When KEu(SO4)F (P-1) is calculated with HSE06, the calculated band gap is 3.1 eV.
When Eu2H2BrCl (P4mm) is calculated with r²SCAN, the energy separation to the next valence band of the same spin is 0.00 eV.
When the (110) surface of ordered InAs0.5Sb0.5 (Pmc21) (slab thickness = 7.7 Å) is calculated with r²SCAN, the γ_surf is 0.4 J/m².
We ran HSE06 + SOC on valence-band holes in CsPt2Se3 (R-3m) and found that its thermoelectric power (TEP) at 900 K with doping of 1e+18 per cubic centimetre is 776 μV K⁻¹, its thermoelectric power (TEP) at 900 K with doping of 1e+19 per cubic centimetre is 580 μV K⁻¹, its thermoelectric power (TEP) at 900 K with doping of 1e+20 per cubic centimetre is 382 μV K⁻¹ and its thermoelectric power (TEP) at 900 K with doping of 1e+21 per cubic centimetre is 193 μV K⁻¹.
We ran r²SCAN on Ca2HfPt7As3 (I-4m2) and found that its unscreened free-carrier plasma energy ħω_p is 2.81 eV, its unscreened plasma energy (minimum over polarisation directions) is 2.33 eV, its energy of the lowest plasmon mode is 14.07 eV, its solar energy absorption of an opaque layer is 47 %, its visible transmittance T_vis at a film thickness of 10 nm is 23 % and its hyperbolic bandwidth is 0.00 eV.
When NaBiZn2F8 (Cmmm) is calculated with r²SCAN, the electron effective mass along b is 0.62 m_0, the c-axis electron effective mass is 1.1 m_0 and the electron effective mass me* along the a direction is 1.2 m_0.
We ran r²SCAN+rVV10 on Ca5YSe6 (C2/m) and found that its optical dielectric constant (real part, 633 nm) is 3.7 and its imaginary part of the dielectric function at 633 nm is 0.30.
When neutral V_Sr in SrPdIn (P31m) (27-atom cell, chemical potentials of the pure elements) is calculated with MACE-MPA-0 (machine-learned potential), the E_f is 2.5 eV.
When K2NaBiO4 (I-4) is calculated with r²SCAN, the conduction-band density-of-states effective mass is 0.64 m_0, the effective density of states in the conduction band at 300 K is 1.3e+19 cm^-3, the E_CB2 − E_CB1 is 4.29 eV, the mh is 7.7 m_0, the mdh* is 6.6 m_0 and the Nv at 300 K is 4.2e+20 cm^-3.
When La2RuCu2 (C2/m) is calculated with r²SCAN, the Bader partial charge averaged over La sites is 1.30 e, the Bader partial charge averaged over Ru sites is -1.20 e and the Bader partial charge averaged over Cu sites is -0.70 e.
When ZrWCrC (P-6m2) is calculated with r²SCAN, the cell volume per atom is 14 Å³ per atom.
When a substitutionally disordered alloy of Pd0.492Au0.508 (Fm-3m) is calculated with r²SCAN, the formation energy from the elements is -0.1 eV atom⁻¹.